According to r2SCAN+rVV10, TiSI (Pmmn, No. 59) has a largest atomic moment of 0.50 μB, a magnetisation of 0.00 T, a size of the spin polarisation at Fermi level of 0.0 % and a lead of parallel spins over the best other order of -8 meV per magnetic atom.

According to r²SCAN, NiLaBa2O5 (Ima2, No. 46) has a largest atomic moment of 1.80 μB, a magnetisation of 0.00 T and a lead of parallel spins over the best other order of -4 meV per magnetic atom.

According to r²SCAN, MoFeCo4Ga2 (R-3m) has a largest atomic moment of 3.03 μB, a magnetisation of 0.97 T, a size of the spin polarisation at Fermi level of 99 % and a lead of parallel spins over the best other order of 45 meV per magnetic atom.

At the r²SCAN level, UGd2O4Se (R-3m, No. 166) shows a largest atomic moment of 6.85 μB, a magnetisation of 1.07 T and a lead of parallel spins over the best other order of -5 meV per magnetic atom.

At the GGA-PBE level, Ag2Cs5F8 (C2/m, No. 12) shows a largest atomic moment of 0.50 μB, a magnetisation of 0.03 T and a lead of parallel spins over the best other order of 0.0 meV per magnetic atom.

At the r2SCAN+rVV10 level, MgEuSrH6 (P3m1, No. 156) shows a largest atomic moment of 6.71 μB, a magnetisation of 0.78 T and a lead of parallel spins over the best other order of 2 meV per magnetic atom.

At the r²SCAN level, Ca3Tb7Ga2Si4 (C2) (remark: 4f moments left out) shows a largest atomic moment of 0.05 μB, a magnetisation of 0.03 T, a size of the spin polarisation at Fermi level of 64 % and a lead of parallel spins over the best other order of 7 meV per magnetic atom.

According to r2SCAN+U, CrTlRbF4 (I-4m2, No. 119) has a largest atomic moment of 2.83 μB and a magnetisation of 0.00 T.

According to r²SCAN, V2Ba2Na3Se8 (P2, No. 3) has a largest atomic moment of 0.94 μB, a magnetisation of 0.00 T and a lead of parallel spins over the best other order of 0.0 meV per magnetic atom.

At the r2SCAN+U level, Fe4BaRaO8 (P-4, No. 81) shows a largest atomic moment of 3.70 μB, a magnetisation of 0.00 T and a lead of parallel spins over the best other order of -312 meV per magnetic atom.

At the r²SCAN level, Fe2Mn2Se5 (Cm, No. 8) shows a largest atomic moment of 3.91 μB, a magnetisation of 0.00 T and a lead of parallel spins over the best other order of -381 meV per magnetic atom.

According to r²SCAN, Co3NiLiS4 (P-42m, No. 111) (remark: the magnetic order is undecided) has a largest atomic moment of 2.19 μB, a magnetisation of 0.15 T, a size of the spin polarisation at Fermi level of 36 % and a lead of parallel spins over the best other order of -82 meV per magnetic atom.